Computed values

crystal & space group & theory & net magnetic moment per formula unit [μB] \\
\hline
trigonal KBiS & #164 & optB86b-vdW & 0.00 \\